Computed values

formula, symmetry, functional, result
Sm2Pd2Cd, P4/mbm, DFT (r2SCAN), plasma energy 3.77 eV; Fermi velocity vF (rms) 4.29 ×10⁵ m/s; λ × ρ0 16.2 ×10⁻¹⁶ Ω m²; smallest intraband plasma frequency 3.60 eV; maximum plasma frequency 3.85 eV; product of bulk resistivity and mean free path (ρ0λ) along the optimal axis 15.6 ×10⁻¹⁶ Ω m²
La2Au17, R-3m, DFT (r2SCAN), plasma energy 3.86 eV; Fermi velocity vF (rms) 5.33 ×10⁵ m/s; λ × ρ0 18.7 ×10⁻¹⁶ Ω m²; smallest intraband plasma frequency 3.50 eV; maximum plasma frequency 4.51 eV; product of bulk resistivity and mean free path (ρ0λ) along the optimal axis 14.6 ×10⁻¹⁶ Ω m²
RhPdZn6, P4/mmm, DFT (r2SCAN), plasma energy 7.20 eV; Fermi velocity vF (rms) 8.86 ×10⁵ m/s; λ × ρ0 8.68 ×10⁻¹⁶ Ω m²; smallest intraband plasma frequency 7.07 eV; maximum plasma frequency 7.26 eV; product of bulk resistivity and mean free path (ρ0λ) along the optimal axis 8.43 ×10⁻¹⁶ Ω m²
Mg12Ag6Al, R-3, DFT (r2SCAN), plasma energy 5.69 eV; Fermi velocity vF (rms) 8.56 ×10⁵ m/s; λ × ρ0 13.9 ×10⁻¹⁶ Ω m²; smallest intraband plasma frequency 5.57 eV; maximum plasma frequency 5.92 eV; product of bulk resistivity and mean free path (ρ0λ) along the optimal axis 12.5 ×10⁻¹⁶ Ω m²
NpBe13, Fm-3c, DFT (r2SCAN), plasma energy 3.07 eV; Fermi velocity vF (rms) 4.50 ×10⁵ m/s; λ × ρ0 25.4 ×10⁻¹⁶ Ω m²
Cu7Si2, P-3m1, DFT (r2SCAN), plasma energy 7.61 eV; Fermi velocity vF (rms) 10.4 ×10⁵ m/s; λ × ρ0 9.03 ×10⁻¹⁶ Ω m²; smallest intraband plasma frequency 7.03 eV; maximum plasma frequency 7.88 eV; product of bulk resistivity and mean free path (ρ0λ) along the optimal axis 8.36 ×10⁻¹⁶ Ω m²
LaNiRhSbP, P4/nmm, DFT (r2SCAN), plasma energy 2.23 eV; Fermi velocity vF (rms) 3.16 ×10⁵ m/s; λ × ρ0 37.7 ×10⁻¹⁶ Ω m²; smallest intraband plasma frequency 1.89 eV; maximum plasma frequency 2.38 eV; product of bulk resistivity and mean free path (ρ0λ) along the optimal axis 32.0 ×10⁻¹⁶ Ω m²
ScPd6In, P4/mmm, DFT (r2SCAN), plasma energy 4.16 eV; Fermi velocity vF (rms) 3.93 ×10⁵ m/s; λ × ρ0 13.1 ×10⁻¹⁶ Ω m²; smallest intraband plasma frequency 3.57 eV; maximum plasma frequency 4.42 eV; product of bulk resistivity and mean free path (ρ0λ) along the optimal axis 12.1 ×10⁻¹⁶ Ω m²